Q: What does r²SCAN give for BiTaO4 [Pnc2]?
A: The strongest Raman line is 276 cm-1, the strongest Raman line percent of area is 9, the strongest Raman line efficiency is 180 ×10⁻⁹ per cm per sr, the total Raman efficiency is 1900 ×10⁻⁹ per cm per sr and the mean electronic permittivity is 5.48.

Task: estimate the r²SCAN result for rhombohedral YBi$_{2}$ScO$_{6}$ [#146].
Answer: strongest Raman line 76 cm-1, strongest Raman line percent of area 26, strongest Raman line efficiency 920 ×10⁻⁹ per cm per sr, total Raman efficiency 3600 ×10⁻⁹ per cm per sr and mean electronic permittivity 5.17

Q: What does r²SCAN give for RhSbS [P213]?
A: The strongest Raman line is 193 cm-1, the strongest Raman line percent of area is 37, the strongest Raman line efficiency is 8900 ×10⁻⁹ per cm per sr, the total Raman efficiency is 24000 ×10⁻⁹ per cm per sr and the mean electronic permittivity is 17.63.

Task: estimate the r²SCAN result for rhombohedral CdGa$_{4}$As$_{4}$S [#160].
Answer: strongest Raman line 265 cm-1, strongest Raman line percent of area 30, strongest Raman line efficiency 2000 ×10⁻⁹ per cm per sr, total Raman efficiency 6700 ×10⁻⁹ per cm per sr and mean electronic permittivity 10.33

Task: estimate the r²SCAN result for K2(HCO3)F·H2O [P21/m].
Answer: strongest Raman line 3298 cm-1, strongest Raman line percent of area 18, strongest Raman line efficiency 27 ×10⁻⁹ per cm per sr, total Raman efficiency 150 ×10⁻⁹ per cm per sr and mean electronic permittivity 2.07

Task: estimate the r²SCAN result for monoclinic ordered Ga$_{0.25}$Al$_{0.75}$N [#8].
Answer: strongest Raman line 594 cm-1, strongest Raman line percent of area 14, strongest Raman line efficiency 19 ×10⁻⁹ per cm per sr, total Raman efficiency 130 ×10⁻⁹ per cm per sr and mean electronic permittivity 4.47

Task: estimate the r2SCAN+rVV10 and r2SCAN result for orthorhombic MgHg$_{2}$Te$_{3}$ [#36].
Answer: strongest Raman line 98 cm-1, strongest Raman line percent of area 30, strongest Raman line efficiency 730 ×10⁻⁹ per cm per sr, total Raman efficiency 2400 ×10⁻⁹ per cm per sr and mean electronic permittivity 8.76

Q: What does r2SCAN+rVV10 and r2SCAN give for monoclinic AgP$_{3}$Se$_{6}$ [#5]?
A: The strongest Raman line is 209 cm-1, the strongest Raman line percent of area is 20, the strongest Raman line efficiency is 13000 ×10⁻⁹ per cm per sr, the total Raman efficiency is 65000 ×10⁻⁹ per cm per sr and the mean electronic permittivity is 10.08.

Q: What does r2SCAN+rVV10 and r2SCAN give for orthorhombic C$_{3}$H$_{5}$NO$_{2}$SZn [#19]?
A: The strongest Raman line is 3065 cm-1, the strongest Raman line percent of area is 12, the strongest Raman line efficiency is 100 ×10⁻⁹ per cm per sr, the total Raman efficiency is 870 ×10⁻⁹ per cm per sr and the mean electronic permittivity is 3.19.

Task: estimate the r²SCAN result for tetragonal La$_{2}$SeSF$_{2}$ [#99].
Answer: strongest Raman line 244 cm-1, strongest Raman line percent of area 22, strongest Raman line efficiency 97 ×10⁻⁹ per cm per sr, total Raman efficiency 430 ×10⁻⁹ per cm per sr and mean electronic permittivity 5.52

Q: What does r2SCAN+rVV10 and r2SCAN give for monoclinic TeSe$_{2}$ [#5]?
A: The strongest Raman line is 195 cm-1, the strongest Raman line percent of area is 66, the strongest Raman line efficiency is 360000 ×10⁻⁹ per cm per sr, the total Raman efficiency is 550000 ×10⁻⁹ per cm per sr and the mean electronic permittivity is 15.87.

Q: What does r²SCAN give for Heusler Pd2HfAl [Fm-3m]?
A: The strongest Raman line is 74 cm-1.